crystal & space group & case & theory & remark & result & experiment \\
\hline
KMnF4·H2O & C2/c & - & r2SCAN+U & - & bulk-to-shear modulus ratio 2.28; speed of longitudinal sound waves 3.85 km/s; transverse sound velocity 2.03 km/s; mean sound speed 2.27 km/s; Debye temperature T$_D$ 296 K; minimum lattice thermal conductivity κ$_{min}$ 0.85 W m-1 K-1 & - \\
Ca$_2$PdGa$_2$ & C2/m & - & r2SCAN meta-GGA & metallic, and in good metals electrons carry most of the heat & bulk-to-shear modulus ratio 2.48; speed of longitudinal sound waves 4.22 km/s; transverse sound velocity 2.16 km/s; mean sound speed 2.42 km/s; Debye temperature T$_D$ 255 K; minimum lattice thermal conductivity κ$_{min}$ 0.59 W m-1 K-1 & - \\
SmPd2Al3 & P6/mmm & - & r2SCAN meta-GGA & - & mean vibrational wavenumber of the Sm sublattice 102 cm^-1; mean vibrational wavenumber of the Pd sublattice 118 cm^-1; mean vibrational wavenumber of the Al sublattice 257 cm^-1 & - \\
Mg$_6$Al$_7$ & R$\bar{3}$m & - & r2SCAN meta-GGA & - & CIELAB lightness L* 94; redness (a*) 0.00; CIELAB b* (+ yellow, − blue) 0.00; chroma (C*$_{ab}$) 0.00 & - \\
ZrPt$_7$Ge$_2$ & I4/mmm & (1 0 0)-oriented surface, film thickness 8.0 Å & HSE06 hybrid DFT & - & calculated band gap 0.00 eV & - \\
V$_2$Ni & Fmmm & - & HISS & - & lowest q = 0 optical phonon frequency ν$_{opt}$ (minus sign if imaginary) 121.3 cm^-1 & - \\
Y$_2$HfO$_5$ & P2$_1$/c & - & r2SCAN meta-GGA & - & electron DOS mass m$_{de}$ 3.8 m0; effective density of states in the conduction band at 300 K 1.8e+20 cm^-3; gap to the next-higher conduction band 0.00 eV; m$_h$* 4.4 m0; valence band DOS mass 5.9 m0; effective density of states in the valence band at 300 K 3.6e+20 cm^-3 & - \\
RbNaCdF$_6$ & P312 & [11$\bar{2}$0], [0001] shear strain component = +1.5% & CHGNet 0.3.0 (machine-learned potential) & - & lowest q = 0 optical phonon frequency ν$_{opt}$ (minus sign if imaginary) 16.88 cm^-1 & - \\
La$_2$Pt$_4$In$_3$ & Cmce & - & r2SCAN meta-GGA & - & main component V$_{zz}$ of the EFG tensor at La 7.47 ×10²¹ V/m²; La quadrupolar coupling magnitude 37.2 MHz; highest La NQR frequency 7.82 MHz & - \\
Rb$_2$LiMoF$_6$ & Fm$\bar{3}$m & - & r2SCAN+U & - & energy separation to the next valence band of the same spin 0.01 eV & - \\
Cu$_3$Se$_2$ & R32 & +2.4% (0001) biaxial strain & AM05 & - & electronic density of states near the Fermi level (within about 0.2 eV) 0.735 states/eV per atom & - \\
molybdenum(III) fluoride & Pm$\bar{3}$m & - & r2SCAN+U & - & shear modulus G 37.2 GPa; tensile modulus 99.6 GPa; Poisson ratio 0.34; density 3.66 g cm⁻³; modulus of hydrostatic compression 102 GPa; universal anisotropy index A^U 13 & MoF3 (VF3 type, rhombohedral, R-3c): density = 4.5 g/cm³ (powder, X-ray) \\
Y4RhSe2S & P2/m & - & r2SCAN meta-GGA & - & ρλ product along the least favorable axis 26.4 ×10⁻¹⁶ Ω m² & - \\
NbIrCo$_2$ & P4/mmm & - & GGA-PBEsol & - & volume per atom 12.7 A^3/atom & - \\
Y$_3$IrS$_2$ & I4/mmm & - & r2SCAN meta-GGA & - & elastic constant C$_{11}$ 138 GPa; elastic constant C$_{12}$ 83.7 GPa; elastic constant C$_{13}$ 52.1 GPa; elastic constant C$_{33}$ 155 GPa; elastic constant C$_{44}$ 42.5 GPa; elastic constant C$_{66}$ 74.6 GPa & - \\
La$_2$AuP$_2$O & C2/m & holes & HSE06 + spin-orbit coupling & - & Seebeck coefficient S at T = 900 K and doping concentration 1e+18 cm⁻³ -21 μV K⁻¹; Seebeck coefficient S at T = 900 K and doping concentration 1e+19 cm⁻³ 14 μV K⁻¹; Seebeck coefficient S at T = 900 K and doping concentration 1e+20 cm⁻³ 144 μV K⁻¹ & - \\